First-principles data

r2SCAN run on orthorhombic AlAgNa2As2 [Ibam, #72] finished: n(Ag 4d) per atom summed over filled states = 9.9, centre of gravity of the occupied Ag 4d states with respect to the top of the valence band = -4.59 eV, n(Al 3p) per atom summed over filled states = 1.9, n(As 4s) per atom summed over filled states = 1.6, centre of gravity of the occupied As 4s states with respect to the top of the valence band = -10.53 eV, n(As 4p) per atom summed over filled states = 4.3
r2SCAN+rVV10 run on CsAuBrCl2 [I4/mmm] finished: n(Cs 5p) per atom summed over filled states = 6.0, centre of gravity of the occupied Cs 5p states with respect to the top of the valence band = -7.27 eV, n(Au 5d) per atom summed over filled states = 9.3, centre of gravity of the occupied Au 5d states with respect to the top of the valence band = -3.32 eV, n(Br 4p) per atom summed over filled states = 5.5, centre of gravity of the occupied Br 4p states with respect to the top of the valence band = -2.15 eV
r2SCAN run on cubic AgRhCa2 [Fm-3m, #225] finished: n(Rh 4d) per atom summed over filled states = 9.0, barycentre of the filled part of the Rh 4d band referenced to the Fermi energy = -1.46 eV, n(Ag 4d) per atom summed over filled states = 9.9, barycentre of the filled part of the Ag 4d band referenced to the Fermi energy = -5.08 eV
r2SCAN run on trigonal VCaSbO6 [P-31c, #163] finished: n(O 2p) per atom summed over filled states = 5.0, centre of gravity of the occupied O 2p states with respect to the top of the valence band = -1.93 eV